First-principles data

According to PBEsol, InScO3 [R3m] has a conventional cell volume (hexagonal axes, Z = 3) of 191.9 Å³.

At the r2SCAN level, InCrO3 [R-3] shows a conventional cell volume (hexagonal axes, 30 atoms) of 335.4 Å³.

According to r2SCAN, InLa<sub>3</sub>O<sub>6</sub> [Cmc2<sub>1</sub>] has a conventional cell volume (40 atoms) of 658.0 Å³.

According to HSE06, o-LiMnO<sub>2</sub> has a conventional cell volume of 73.28 Å³ and a number of formula units Z of 2.

According to PBE, GeHf<sub>2</sub>O<sub>8</sub>Si [I-4] has a conventional cell volume (24 atoms) of 245.2 Å³.

According to PBEsol, TaVSe5 [Pm] has a conventional cell volume (7 atoms) of 191.6 Å³ and a volume per atom of 27.37 Å³.

According to r2SCAN, Hf5Te4 [I4/m] has a conventional cell volume of 433.9 Å³ and a number of formula units Z of 2.

At the HSE06 level, Al<sub>2</sub>BIn<sub>3</sub>Sb<sub>6</sub> [Pmm2] shows a conventional cell volume (Z = 1) of 358.0 Å³.